Computed values

Q: What does r²SCAN+rVV10 shifted to the HSE06 gap give for HgRb6Se4 (space group #186)?
A: The real part of the refractive index at 589 nm with the electric field perpendicular to c is 2.25 and the refractive index for 589 nm light polarised parallel to the c-axis is 2.27.

Task: estimate the r²SCAN shifted to the HSE06 gap result for ScTm2Li3Se6 (space group #12).
Answer: refractive index along c* at a wavelength of 589 nm 2.56, refractive index along the b axis at 589 nm 2.75 and refractive index along the a axis at 589 nm 2.75

Q: What does r²SCAN+rVV10 shifted to the HSE06 gap give for GaBiNa2Br6 (space group #146)?
A: The real part of the refractive index at 589 nm with the electric field perpendicular to c is 2.27 and the refractive index for 589 nm light polarised parallel to the c-axis is 2.28.

Q: What does r²SCAN+rVV10 shifted to the HSE06 gap give for In2YLaSe4 (space group #10)?
A: The refractive index along the b axis at 589 nm is 3.20, the refractive index along the a axis at 589 nm is 3.21 and the refractive index along c* at a wavelength of 589 nm is 3.50.

Task: estimate the r²SCAN+rVV10 shifted to the HSE06 gap result for Cs3KTe4 (space group Immm).
Answer: refractive index along the a axis at 589 nm 1.91, refractive index along the b axis at 589 nm 2.50 and refractive index for 589 nm light polarised parallel to the c-axis 1.95

Task: estimate the r²SCAN shifted to the HSE06 gap result for Na3Ag3As2 (space group R-3m).
Answer: real part of the refractive index at 589 nm with the electric field perpendicular to c 4.67 and refractive index for 589 nm light polarised parallel to the c-axis 3.99

Task: estimate the r²SCAN+U shifted to the HSE06 gap result for Na3CeBr6 (space group C2).
Answer: refractive index at 589 nm nearly normal to the ab plane 1.63, n (λ = 589 nm, E at 5° to a) 1.64 and refractive index along the b axis at 589 nm 1.65

Q: What does r²SCAN+rVV10 shifted to the HSE06 gap give for RuHBr4 (space group #15)?
A: The refractive index (589 nm, 27° from c) is 1.67, the refractive index n for 589 nm light polarised nearly perpendicular to (010) is 2.42 and the n (λ = 589 nm, E at 31° to a) is 2.43.

Q: What does r²SCAN shifted to the HSE06 gap give for BaB4O6F2 (space group #9)?
A: The refractive index along c* at a wavelength of 589 nm is 1.42, the refractive index along the a axis at 589 nm is 1.49 and the refractive index along the b axis at 589 nm is 1.49.

Q: What does r²SCAN+rVV10 shifted to the HSE06 gap give for GaLiPo2 (space group #122)?
A: The real part of the refractive index at 589 nm with the electric field perpendicular to c is 3.68 and the refractive index for 589 nm light polarised parallel to the c-axis is 3.88.

Task: estimate the r²SCAN+rVV10 shifted to the HSE06 gap result for alpha-Ti(HAsO4)2·H2O.
Answer: refractive index at 589 nm nearly normal to the ab plane 1.79, n (λ = 589 nm, E at 3° to a) 1.85 and refractive index along the b axis at 589 nm 1.86

Q: What does r²SCAN+rVV10 shifted to the HSE06 gap give for CaLaAgTe2Se (space group Cmcm)?
A: The refractive index along the a axis at 589 nm is 3.43, the refractive index along the b axis at 589 nm is 3.57 and the refractive index for 589 nm light polarised parallel to the c-axis is 3.23.